| Formula | Space group | Functional | Formation energy per atom [eV atom⁻¹] |
|---|---|---|---|
| potassium vanadium oxide (KVO2) | C2/m | r2SCAN+U | -2.22 |
| bismuth titanium oxide (Bi4Ti3O12) | Pc | r²SCAN | -2.29 |